First-principles data

Calculations on a nitrogen atom occupying an oxygen lattice site (N(O)) in laurionite-type Pb(OH)I (reservoirs: phases into which the host would decompose) with r²SCAN with HSE06 band edges yield a formation energy with Fermi level in mid gap of 2.25 eV.

Calculations on Pd4Au3Zn (I4/mmm, No. 139) with r2SCAN yield a mean interband ε2 from 800 to 2500 nm of 37.

Calculations on Ag3Cu3P2S8 (P1, No. 1) (temperature: 300 K) with r2SCAN yield a frequency below which heat is carried in 100 nm grains (50%) of 28 cm-1 and a frequency below which heat is carried in 100 nm grains (90%) of 110 cm-1.

Calculations on RuRhZnSi (F-43m, No. 216) with r2SCAN yield a mean Bader basin volume (Ru) of 15.5 Å³, a mean Bader basin volume (Rh) of 15.4 Å³, a mean Bader basin volume (Zn) of 9.4 Å³ and a mean Bader basin volume (Si) of 10.5 Å³.

Calculations on Pu6P5Cl (C2/m, No. 12) with r2SCAN yield a net magnetic moment of 0.00 μB/atom.

With r²SCAN+D3(BJ), we obtain for a sheet of HfSSe (C2/m) (3 layers) a mean distance to the nearest neighbour of 2.581 Å, a height between the outermost atoms of 15.37 Å and a mean spacing of the layers of 6.085 Å.

With r2SCAN, we obtain for VCoRuIr (Pmmm, No. 47) a shear modulus of 145 GPa, a Young's modulus of 369 GPa, a Poisson ratio of 0.27, a density of 13.1 g/cm³, a hydrostatic bulk modulus of 272 GPa and a universal anisotropy index of 1.1.

With r²SCAN with HSE06 band edges, we obtain for a nitrogen atom occupying an oxygen lattice site (N(O)) in Lu2WO6 (P2_12_12_1, No. 19) (4a position with (x, y, z) = (0.18, 0.64, 0.82)) (remark: further charges may be stable) a zero phonon line (electron capture at charge 0) of 2.81 eV, a relaxation energy (electron capture at charge 0) of 1.54 eV, a mean phonon energy (electron capture at charge 0) of 51 meV, a lower bound on the Huang Rhys factor (electron capture at charge 0) of 30.5, a classical barrier to nonradiative capture (electron capture at charge 0) of 0.26 eV and an emission peak if radiative (electron capture at charge 0) of 1.26 eV.

With BEEF-vdW, we obtain for SrPtPdZn (R3m, No. 160) a formation energy of -0.66 eV/atom.

With HSE06, we obtain for a vacant indium site next to a titanium atom occupying an indium lattice site (Va(In)–Ti(In)) in cubic In2O3 a binding energy (positive if they attract) (Ti_In(+1) + v_In(-3) → Ti_In–v_In(-2)) of 1.55 eV.

Calculations on Sr2MgBi2 (Cmc2_1, No. 36) with r²SCAN+rVV10 yield an electron mass (along a) of 0.13 m_e, an electron mass (along c) of 0.31 m_e and an electron mass (along b) of 0.37 m_e.

Calculations on CuMgBeAlS4 (Pc, No. 7) with r2SCAN yield a Fröhlich coupling α of the electrons of 0.54, a binding of the electrons' large polaron of 31.1 meV, a mass of the electrons' large polaron of 0.329 mₑ, a Fröhlich coupling α of the holes of 1.47 and a binding of the holes' large polaron of 86.3 meV.

Calculations on MgMn(CO3)2 (R-3, No. 148) with r²SCAN+U shifted to the HSE06 gap yield a refractive index at 589 nm (across c) of 1.78 and a refractive index at 589 nm (along c) of 1.57.

With r2SCAN, we obtain for the (501) surface of PrH3 (Pnnm) a surface energy of 0.74 J/m2.

Calculations on Rb3La2NdTe6 (C2/m, No. 12) with r²SCAN+rVV10 (remark: 4f levels left out) yield a theoretical band gap of 1.81 eV.

Calculations on BiInSe3 (R3m, No. 160) with PET-OMAD-S+D3(BJ) (machine-learned potential) yield a lowest optical phonon at the zone centre (negative if imaginary) of 49.60 cm⁻¹.

With r²SCAN+rVV10, we obtain for C4H9NO2S (P-1, No. 2) an electron mass (at 19° from [011]) of 2.1 m_e, an electron mass (at 23° from [01−1]) of 9.2 m_e and an electron mass (at 8° from a) of 12 m_e.

With HSE06, we obtain for Li2Ca3Cl8 (Cmce) a theoretical band gap of 6.94 eV.

Calculations on Ca5Al4 (C2/m, No. 12) with r2SCAN yield a resistivity times mean free path along worst axis of 44.6 ×10⁻¹⁶ Ω m².

With r2SCAN, we obtain for Sc6CoP2 (P-62m) a mean spins with what they induce (Co) of 3.62 μB.

Calculations on MgTi2Al2 (P4/mbm, No. 127) with r2SCAN yield a nearest neighbours (Al–Al) of 2.58 Å, a nearest neighbours (Ti–Al) of 2.67 Å and a nearest neighbours (Mg–Al) of 2.95 Å.

With r2SCAN, we obtain for TiIrSn (F-43m, No. 216) a magnon bandwidth of 354 meV.

Calculations on Bi4Ge3O12 (I-43d, No. 220) with HSE06 (remark: of the electrons alone, at long wavelengths) yield a refractive index of 1.97 and a birefringence of 0.000. In the lab, it shows a refractive index of 2.15 (mean index).

Calculations on W2Mo5 (I4/mmm, No. 139) with HSE12s yield a density of states within about 0.2 eV of the Fermi level of 0.418 states/eV per atom.